[HSE] strontium cadmium bismuth fluoride SrCdBiF (space group P4/nmm, No. 129) (remark: without LO-TO splitting): ω_max(Γ) = 215 cm^-1
[SevenNet-0 (machine-learned potential)] SrMn2Bi2 intermetallic (space group I4/mmm, No. 139), at a pressure of 0.5 GPa (remark: doubtful: it relaxed to a cell whose proportions differ from the given one's by over 8%; without LO-TO splitting): ω_max(Γ) = 159 cm^-1
[r²SCAN] Ca3La4O9 (space group R3) (remark: has imaginary modes; without LO-TO splitting): ω_max(Γ) = 603 cm^-1
[EAM (force field)] Zr2TiAu intermetallic (space group P4_2/mmc, No. 131) (remark: without LO-TO splitting): ω_max(Γ) = 322 cm^-1
[GGA-PBEsol] ZnLaPtAu intermetallic (space group R3m, No. 160) (remark: without LO-TO splitting): ω_max(Γ) = 191 cm^-1
[r²SCAN] silver selenide AgSe2 (space group Pnnm, No. 58) (remark: without LO-TO splitting): ω_max(Γ) = 288 cm^-1
[PET-OMAD-S (machine-learned potential)] LiIn2SbTe2 (space group I-4m2, No. 119) (remark: without LO-TO splitting): ω_max(Γ) = 334 cm^-1
[r2SCAN+U] silver zinc chromium fluoride AgZnCrF6 (space group P-31c, No. 163) (remark: without LO-TO splitting): ω_max(Γ) = 582 cm^-1
[GGA-PBEsol] InAl3P3As (space group Pmm2), +0.75% biaxial strain in the (001) plane (remark: without LO-TO splitting): ω_max(Γ) = 432 cm^-1
[r²SCAN] lithium cobalt gallium oxide LiCo2GaO4 (space group I-42m, No. 121) (remark: not the ground state; without LO-TO splitting): ω_max(Γ) = 641 cm^-1
[PET-OMat-S+D3(BJ) (machine-learned potential)] Cd2Ge2P3Sb (space group C2, No. 5) (remark: without LO-TO splitting): ω_max(Γ) = 370 cm^-1
[r²SCAN] Pb2SiGe3 (space group Cm, No. 8), at a pressure of 4 GPa (remark: without LO-TO splitting): ω_max(Γ) = 399 cm^-1
[r²SCAN] sodium lithium tin fluoride NaLiSnF6 (space group P312, No. 149) (remark: without LO-TO splitting): ω_max(Γ) = 570 cm^-1
[HSE06+D3] C3IN (space group P2_1/m, No. 11) (remark: without LO-TO splitting): ω_max(Γ) = 2377 cm^-1
[r2SCAN+U] yttrium copper vanadium oxide YCu3V4O12 (space group C2/m, No. 12) (remark: without LO-TO splitting): ω_max(Γ) = 649 cm^-1
[r²SCAN] Ga4CO4 (space group I-4, No. 82), ε_[110] = +1%, uniaxial (remark: without LO-TO splitting): ω_max(Γ) = 771 cm^-1
[r²SCAN] La2O2(O2) (space group Immm, No. 71) (remark: without LO-TO splitting): ω_max(Γ) = 868 cm^-1
[r²SCAN] Sr(IO3)2·H2O (space group C2/c) (remark: has imaginary modes; without LO-TO splitting): ω_max(Γ) = 3590 cm^-1
[SevenNet-l3i5 (machine-learned potential)] niobium bismuth oxide NbBi6O12 (space group R-3, No. 148) (remark: without LO-TO splitting): ω_max(Γ) = 720 cm^-1
[r²SCAN] B4NP2As (space group Pm, No. 6) (remark: without LO-TO splitting): ω_max(Γ) = 888 cm^-1
[GGA-PBEsol] VMnIn intermetallic (space group I4mm, No. 107) (remark: without LO-TO splitting): ω_max(Γ) = 330 cm^-1
[Stillinger-Weber (force field)] Zn5S4Te (space group P3m1, No. 156), ε = -3% along [1-100], all other strain components zero (remark: without LO-TO splitting): ω_max(Γ) = 469 cm^-1
[r2SCAN+rVV10] AuAsS (space group Pca2_1, No. 29) (remark: without LO-TO splitting): ω_max(Γ) = 361 cm^-1
[PET-MAD-S 1.6 (machine-learned potential)] copper lead arsenide CuPb2As3 (space group Cc, No. 9), (010) plane strained biaxially by +3% (remark: without LO-TO splitting): ω_max(Γ) = 225 cm^-1